formula  space group  method  lightness (L*)  CIELAB a*  b* coordinate in CIELAB colour space  CIE 1976 a,b chroma
tetragonal Ni5Pt2GaSi2  P4/mbm  r2SCAN meta-GGA  81  0.00  4  4
orthorhombic ZrNb3  Cmcm  r2SCAN meta-GGA  79  4  3  5
trigonal Y2MgAg3  P-3m1  r2SCAN meta-GGA  77  3  18  18
CeCo4B4  P42/nmc  r2SCAN meta-GGA  79  0.00  2  2
La2PdSi3  Fmmm  r2SCAN meta-GGA  73  0.00  2  2
tetragonal La2Ni4InAs3  P-4m2  r2SCAN meta-GGA  73  1  4  4
tetragonal SrRh2Zn2B  P4/mmm  r2SCAN meta-GGA  71  3  -1  3
tetragonal Ag6GeO4(SO4)  I41/amd  r2SCAN meta-GGA  51  0.00  -3  3